Calculated properties

DFT-r2SCAN gives GaMg3 (space group Pm-3m, #221) a compression modulus of 48 GPa.

PBEsol+SOC predicts that La6Sn3O2 (space group I4/mmm) has a ħω_p,a of 2.5 eV and a plasma energy along the c axis of 1.1 eV.

TPSS gives Al2BP2As(11-20) surface (space group P3m1, #156) (d_slab = 3.7 Å) (remark: doubtful: it includes the strain energy of another functional's geometry) a surface energy σ of 0.60 J/m^2.

TASK gives Cd4Mg3S4Se3 (space group P1, #1) a computed widest DOS gap near the Fermi level EF of 3.137 eV and a computed energy of the lowest unoccupied state relative to the highest occupied state of 3.137 eV.

HLE17 predicts that a (10-10)-oriented film of Mo3CsTe3 (t ≈ 9 Å, outermost Cs atoms replaced with Rb) has a work function φ of 4.10 eV.

r2SCAN+rVV10 predicts that Cu2LaSb2O4Te2 (space group I4/mmm, #139) has an average volume per atom of 18.1 A^3/atom.

r2SCAN+rVV10 gives Np2LiKTe4 (space group Cmcm, #63) a spin splitting between the valence band edges of 1.13 eV and an opposite-spin CBM relative to the overall CBM of 0.61 eV.

r2SCAN+D3(BJ) gives Al4SeS3Cl4 (space group P3m1, #156) an average volume per atom of 23.7 A^3/atom.

DFT-HSE06 gives PbHg3S2Se2 (space group Fmm2) an average electron effective mass of 0.49 mₑ.

r2SCAN+rVV10 gives PtBaSb (space group I41md, #109) an optical reflectivity R at 450 nm of 30 %, an optical reflectivity R at 550 nm of 40 %, an optical reflectivity R at 633 nm of 43 % and an optical reflectivity R at 650 nm of 46 %.

DFT-r2SCAN predicts that Au3Co2Hf3(21-30) surface (space group P-62m, #189) has a surface energy σ of 1.93 J/m^2.

DFT-r2SCAN gives Zn2GeSiN4 (space group P21, #4) a stiffness coefficient c44 of 106 GPa, a stiffness coefficient c55 of 119 GPa, a stiffness coefficient c66 of 93.1 GPa, a stiffness coefficient c15 of -0.9 GPa, a stiffness coefficient c25 of -2.9 GPa and a stiffness coefficient c35 of -1.1 GPa.

DFT-HSE06 predicts that NpBa2NaO6 (space group C2/m, #12) has a computed band-gap energy of 3.08 eV.

DFT-r2SCAN gives In5Ti2Zr (space group I4/mmm, #139) an average volume per atom of 20.6 A^3/atom.

r2SCAN+SOC gives SrGaAs (space group Pnma) (remark: The undoped crystal's own electrons and holes change the coefficient by 10 μV/K or more up to 10²⁰ per cm³ at 300 K, up to 10²⁰ at 600 K and up to 10²⁰ at 900 K, and the second set's often at heavier doping and lower temperature too. Those values hang on the overlap, and on giving electrons and holes the same relaxation time. r2SCAN can close a real gap. HSE06 gives these bands no gap) an intrinsic a-axis thermopower at room temperature of -9 uV/K, an intrinsic a-axis thermopower at 600 K of -50 uV/K, an intrinsic a-axis thermopower at 900 K of -69 uV/K, a Seebeck tensor component Sbb at room temperature without doping of 56 uV/K, a Seebeck tensor component Sbb at 600 K without doping of 58 uV/K and a Seebeck tensor component Sbb at 900 K without doping of 48 uV/K.

MACE-MPA-0 (machine-learned potential) gives Mg3Hg3Se2Te4 (space group P3m1) a ΔHf of -0.62 eV atom⁻¹.

r2SCAN+DMFT at 600 K with a fixed double counting, paramagnetic predicts that NiCoSi4 (space group P4/mmm, #123) has a charge gap of the paramagnetic DMFT solution of 0.0 eV, a DMFT mass enhancement of 1.10, a maximum instantaneous local moment along a single axis (DMFT) of 1.24 μB and a largest long-lived local moment of the paramagnet along a single axis from dynamical mean-field theory of 0.00 μB.

DFT-r2SCAN gives IrNi3Ca2P4 (space group P-4m2, #115) an average QTAIM charge of Ca of 1.39 e, an average QTAIM charge of Ni of -0.01 e, an average QTAIM charge of Ir of -0.60 e and an average QTAIM charge of P of -0.54 e.

DFT-r2SCAN predicts that Ni3La2 (space group Cmcm, #63) has a ρλ product along the least favorable axis of 44.5 ×10⁻¹⁶ Ω m².

DFT-r2SCAN gives PdFe4Ta (space group F-43m, #216) a mean Ta Bader volume of 14.4 Å3, a mean Fe Bader volume of 11.8 Å3 and a mean Pd Bader volume of 17.1 Å3.

r2SCAN+rVV10 predicts that PtCs2TeSe (space group Imm2, #44) has a hull distance of 15 meV atom⁻¹, an atomisation energy per atom of 3.60 eV atom⁻¹, a ρ of 6.42 g/cm³ and a formation energy per atom including spin-orbit coupling of -1.001 eV atom⁻¹.

DFT-r2SCAN gives Al2GaAs3 (space group Pmn21, #31) (remark: doubtful) an average electron effective mass of 0.33 mₑ.

r2SCAN+rVV10 with HSE06 band edges gives the cubic KBr(110)/cubic SiGe(110) heterojunction a valence band offset (KBr relative to SiGe) of -4.29 eV and a conduction band offset (KBr relative to SiGe) of 0.218 eV.

r2SCAN+rVV10 shifted to the HSE06 gap gives CuYBaTeSe2 (space group Cmcm, #63) a RI (long-wavelength limit) of 2.61, an optical permittivity ε_opt of 6.82, a refractive index at 589 nm of 2.87, a birefringence Δn at long wavelengths of 0.103, a birefringence at a wavelength of 589 nm of 0.126 and a direct absorption onset at α = 1 μm⁻¹ of 2.29 eV.